Os2Si3 (space group Pbcn), interstitial H, in the growth that favours it most
functional: r2SCAN with HSE06 band edges
defect formation energy of the +1 charge state for E_F at the valence band edge: 0.46 eV
defect formation energy of the 0 charge state for E_F at the valence band edge: 1.88 eV

sulvanite-type copper tantalum sulfide, S-site vacancy (V(S)), under the most favorable growth conditions for the defect
functional: r2SCAN with HSE06 band edges
remark: further charges may be stable
defect formation energy of the +1 charge state for E_F at the valence band edge: 2.09 eV
defect formation energy of the 0 charge state for E_F at the valence band edge: 3.17 eV
defect formation energy of the -1 charge state for E_F at the valence band edge: 5.56 eV
defect formation energy of the -2 charge state for E_F at the valence band edge: 8.71 eV

Ba2TiOF6 (space group Cc, #9), F-site vacancy (V(F)), Wyckoff position 4a at (0.32, 0.46, 0.05), chemical potentials most favourable to the defect
functional: r2SCAN with HSE06 band edges
remark: further charges may be stable; Its formation energy is below zero at every Fermi level, so either the crystal takes up this defect in bulk, or a competing phase that would limit it isn't listed
defect formation energy of the +1 charge state for E_F at the valence band edge: -4.38 eV
defect formation energy of the 0 charge state for E_F at the valence band edge: -0.18 eV

MgHgSi2P4 (space group I-4, #82), As dopant on a Si site (As(Si)), 2d (0, 0.5, 0.75), growth limit minimizing the defect's ΔH_f
functional: r2SCAN with HSE06 band edges
defect formation energy of the +1 charge state for E_F at the valence band edge: 0.18 eV
defect formation energy of the 0 charge state for E_F at the valence band edge: 1.78 eV
defect formation energy of the -1 charge state for E_F at the valence band edge: 3.64 eV

CaV2O6 (space group C2/m), Nd on Ca's site, in the growth that favours it most
functional: r2SCAN with HSE06 band edges
remark: further charges may be stable
defect formation energy of the +1 charge state for E_F at the valence band edge: -2.35 eV
defect formation energy of the 0 charge state for E_F at the valence band edge: 1.08 eV

Ag4SiO4 (silver orthosilicate) (space group P4_2/n, #86), O interstitial (O(i)), μ_i fixed by the host's decomposition phases
functional: r2SCAN with HSE06 band edges
defect formation energy of the 0 charge state for E_F at the valence band edge: 1.25 eV
defect formation energy of the -1 charge state for E_F at the valence band edge: 2.67 eV
defect formation energy of the -2 charge state for E_F at the valence band edge: 4.77 eV

AgZnAsO4 (space group I-4, #82), Si dopant on an As site (Si(As)), μ_i fixed by the host's decomposition phases
functional: r2SCAN with HSE06 band edges
remark: further charges may be stable
defect formation energy of the 0 charge state for E_F at the valence band edge: 1.61 eV
defect formation energy of the -1 charge state for E_F at the valence band edge: 3.04 eV

wurtzite ZnO (space group P63mc), Al on Zn's site, in the growth that favours it most
functional: r2SCAN with HSE06 band edges
remark: further charges may be stable
defect formation energy of the +1 charge state for E_F at the valence band edge: -2.33 eV

TlSbP2S6 (space group P2_1, #4), Br dopant on a S site (Br(S)), Wyckoff position 2a at (0.33, 0.42, 0.0), chemical potentials most favourable to the defect
functional: r2SCAN+rVV10 with HSE06 band edges
defect formation energy of the +1 charge state for E_F at the valence band edge: -0.43 eV
defect formation energy of the 0 charge state for E_F at the valence band edge: 1.35 eV
defect formation energy of the -1 charge state for E_F at the valence band edge: 2.61 eV

AgPtO2 (space group P2/m, #10), Ag-site vacancy (V(Ag)), Wyckoff 1c, x = 0, y = 0, z = 0.5, at equilibrium with the competing phases the host would decompose into
functional: r2SCAN with HSE06 band edges
remark: further charges may be stable
defect formation energy of the 0 charge state for E_F at the valence band edge: 0.97 eV
defect formation energy of the -1 charge state for E_F at the valence band edge: 1.26 eV

Ag2In2Se3S (space group C2, #5), H interstitial (H(i)), under the most favorable growth conditions for the defect
functional: r2SCAN+rVV10 with HSE06 band edges
defect formation energy of the +1 charge state for E_F at the valence band edge: 0.51 eV
defect formation energy of the 0 charge state for E_F at the valence band edge: 1.66 eV
defect formation energy of the -1 charge state for E_F at the valence band edge: 3.14 eV

Cd2(SO4)(OH)2 (space group C2/c, #15), vanadium dopant on a Cd site, under the most favorable growth conditions for the defect
functional: r2SCAN with HSE06 band edges
defect formation energy of the +3 charge state for E_F at the valence band edge: -2.64 eV
defect formation energy of the +2 charge state for E_F at the valence band edge: -2.65 eV
defect formation energy of the +1 charge state for E_F at the valence band edge: -1.41 eV
defect formation energy of the 0 charge state for E_F at the valence band edge: 2.01 eV

Ga2S3 (gallium(III) sulfide) (space group Imm2, #44), Cr dopant on a Ga site (Cr(Ga)), under the most favorable growth conditions for the defect
functional: r2SCAN with HSE06 band edges
defect formation energy of the +1 charge state for E_F at the valence band edge: 1.09 eV
defect formation energy of the 0 charge state for E_F at the valence band edge: 1.43 eV
defect formation energy of the -1 charge state for E_F at the valence band edge: 2.79 eV
defect formation energy of the -2 charge state for E_F at the valence band edge: 5.32 eV
defect formation energy of the -3 charge state for E_F at the valence band edge: 8.08 eV

RbLaW2O8 (rubidium lanthanum tungstate) (space group C2/m, #12), Zr dopant on a La site (Zr(La)), under the most favorable growth conditions for the defect
functional: r2SCAN with HSE06 band edges
remark: further charges may be stable
defect formation energy of the +1 charge state for E_F at the valence band edge: -1.88 eV
defect formation energy of the 0 charge state for E_F at the valence band edge: 2.46 eV
defect formation energy of the -1 charge state for E_F at the valence band edge: 6.91 eV

Cu2MgSnTe4 (space group I-4, #82), F dopant on a Te site (F(Te)), under the most favorable growth conditions for the defect
functional: r2SCAN+rVV10 with HSE06 band edges
remark: further charges may be stable
defect formation energy of the +1 charge state for E_F at the valence band edge: 2.08 eV
defect formation energy of the 0 charge state for E_F at the valence band edge: 2.43 eV
defect formation energy of the -1 charge state for E_F at the valence band edge: 2.67 eV

La3CuSnSe7 (space group P6_3, #173), Cu-on-La antisite (Cu(La)), under the most favorable growth conditions for the defect
functional: r2SCAN+rVV10 with HSE06 band edges
defect formation energy of the -1 charge state for E_F at the valence band edge: 2.69 eV
defect formation energy of the -2 charge state for E_F at the valence band edge: 3.47 eV

enargite (Cu3AsS4), S-on-As antisite (S(As)), under the most favorable growth conditions for the defect
functional: r2SCAN with HSE06 band edges
remark: further charges may be stable
defect formation energy of the -1 charge state for E_F at the valence band edge: 1.91 eV

Lu2Ti4O11 (space group C2/c, #15), Sm dopant on a Lu site (Sm(Lu)), under the most favorable growth conditions for the defect
functional: r2SCAN with HSE06 band edges
remark: further charges may be stable
defect formation energy of the 0 charge state for E_F at the valence band edge: 0.27 eV

BaYCuTe2Se (space group Cmcm, #63), Cu-site vacancy (V(Cu)), under the most favorable growth conditions for the defect
functional: r2SCAN+rVV10 with HSE06 band edges
defect formation energy of the +1 charge state for E_F at the valence band edge: 0.99 eV
defect formation energy of the 0 charge state for E_F at the valence band edge: 0.78 eV
defect formation energy of the -1 charge state for E_F at the valence band edge: 0.81 eV

wurtzite-stannite Ag2ZnSiS4, Al dopant on a Zn site (Al(Zn)), under the most favorable growth conditions for the defect
functional: r2SCAN with HSE06 band edges
remark: further charges may be stable
defect formation energy of the +1 charge state for E_F at the valence band edge: -0.43 eV
defect formation energy of the -1 charge state for E_F at the valence band edge: 4.45 eV

AgHg2AlS4 (space group I-42m), Hg vacancy, in the growth that favours it most
functional: r2SCAN with HSE06 band edges
remark: further charges may be stable
defect formation energy of the +4 charge state for E_F at the valence band edge: 0.79 eV
defect formation energy of the +2 charge state for E_F at the valence band edge: 0.85 eV
defect formation energy of the 0 charge state for E_F at the valence band edge: 1.91 eV
defect formation energy of the -1 charge state for E_F at the valence band edge: 2.50 eV
defect formation energy of the -2 charge state for E_F at the valence band edge: 3.17 eV

Ge (germanium), substitutional Li atom (Li(Ge)), under the most favorable growth conditions for the defect
functional: r2SCAN with HSE06 band edges
remark: further charges may be stable
defect formation energy of the -2 charge state for E_F at the valence band edge: 3.44 eV
defect formation energy of the -3 charge state for E_F at the valence band edge: 3.84 eV

AlN (space group P42/mnm), N vacancy, in the growth that favours it most
functional: r2SCAN with HSE06 band edges
defect formation energy of the +3 charge state for E_F at the valence band edge: -2.44 eV
defect formation energy of the +1 charge state for E_F at the valence band edge: -1.05 eV
defect formation energy of the 0 charge state for E_F at the valence band edge: 3.04 eV
defect formation energy of the -1 charge state for E_F at the valence band edge: 7.77 eV
defect formation energy of the -2 charge state for E_F at the valence band edge: 13.16 eV

KCaF3 (potassium calcium fluoride) (space group Pnma, #62), F interstitial (F(i)), under the most favorable growth conditions for the defect
functional: r2SCAN with HSE06 band edges
defect formation energy of the +1 charge state for E_F at the valence band edge: 0.45 eV
defect formation energy of the 0 charge state for E_F at the valence band edge: 1.30 eV
defect formation energy of the -1 charge state for E_F at the valence band edge: 3.85 eV

Ba2ZrTiO6 (space group Fm-3m, #225), Zr-on-Ba antisite (Zr(Ba)), under the most favorable growth conditions for the defect
functional: r2SCAN with HSE06 band edges
remark: further charges may be stable
defect formation energy of the +2 charge state for E_F at the valence band edge: -4.59 eV
defect formation energy of the +1 charge state for E_F at the valence band edge: -0.91 eV

InSbO4 (space group P21/c), Cl on O's site, site 4e at 0.17 0.17 0.37, in the growth that favours it most
functional: r2SCAN with HSE06 band edges
remark: further charges may be stable
defect formation energy of the 0 charge state for E_F at the valence band edge: 2.44 eV

HfI4 (hafnium tetraiodide) (space group C2/c, #15), Nb dopant on a Hf site (Nb(Hf)), under the most favorable growth conditions for the defect
functional: r2SCAN+rVV10 with HSE06 band edges
remark: further charges may be stable
defect formation energy of the +1 charge state for E_F at the valence band edge: 0.66 eV
defect formation energy of the 0 charge state for E_F at the valence band edge: 1.62 eV
defect formation energy of the -1 charge state for E_F at the valence band edge: 3.58 eV
defect formation energy of the -2 charge state for E_F at the valence band edge: 6.60 eV

ordered CdTe0.5Se0.5 (space group I-42d, #122), Cd-site vacancy (V(Cd)), under the most favorable growth conditions for the defect
functional: r2SCAN+rVV10 with HSE06 band edges
defect formation energy of the +3 charge state for E_F at the valence band edge: 1.79 eV
defect formation energy of the +2 charge state for E_F at the valence band edge: 1.51 eV
defect formation energy of the +1 charge state for E_F at the valence band edge: 2.41 eV
defect formation energy of the 0 charge state for E_F at the valence band edge: 1.87 eV
defect formation energy of the -1 charge state for E_F at the valence band edge: 2.49 eV
defect formation energy of the -2 charge state for E_F at the valence band edge: 3.14 eV

Ba3Nb2O2(PO4)4 (space group P-1, #2), K dopant on a Ba site (K(Ba)), 2i, frac. coords. 0.51 0.77 0.41, growth conditions minimizing the defect's E_form
functional: r2SCAN with HSE06 band edges
remark: further charges may be stable
defect formation energy of the 0 charge state for E_F at the valence band edge: 1.23 eV
defect formation energy of the -1 charge state for E_F at the valence band edge: 2.81 eV

IrP3O9 (space group P-1, #2), Ir-site vacancy (V(Ir)), Wyckoff position 1a at (0, 0, 0), chemical potentials most favourable to the defect
functional: r2SCAN with HSE06 band edges
remark: further charges may be stable
defect formation energy of the -2 charge state for E_F at the valence band edge: 5.11 eV
defect formation energy of the -3 charge state for E_F at the valence band edge: 7.75 eV